Calculated properties

| formula | space group | method | bulk elastic modulus [GPa] |
|---|---|---|---|
| GaFe₄Hf | F-43m, #216 | DFT (r2SCAN) | 109 |